Computed values

According to r2SCAN meta-GGA, Ag1 Cd1 Na1 S2 Se2 Si1 in P1, triclinic has a conventional cell volume of 197.2 Å³ and a number of atoms in the cell of 8.
According to r2SCAN meta-GGA, Ba2 Co1 O6 Sb1 in R-3m, rhombohedral has a cell volume (hexagonal axes) of 827.4 Å³ and a number of atoms in the cell of 60.
According to r2SCAN meta-GGA, O12 W1 Y6 in R-3, rhombohedral has a unit-cell volume (hexagonal axes) of 770.1 Å³ and a number of formula units Z of 3.
At the MACE-MPA-0 (machine-learned potential) level, Ag5 Au6 Ge1 in C2/m, monoclinic shows a cell volume (Z = 2) of 432.9 Å³.